We ran r²SCAN with HSE06 band edges on a Li-for-Mg substitution (Li_Mg) in monoclinic Mg2HfO4 (C2/m) (remark: further charges may be stable) and found that its zero-phonon transition energy for electron capture by the q = 0 defect is 4.13 eV, its dFC (electron capture, initial charge state 0) is 1.41 eV, its mean energy of the phonons coupled to electron capture by a center of charge 0 is 50 meV, its lower-bound estimate of the Huang–Rhys parameter S for electron trapping in charge state 0 is 28.0, its classical ΔEb for nonradiative electron capture at charge 0 is 1.31 eV and its luminescence band maximum for radiative capture of an electron by the defect with charge 0 is 2.72 eV.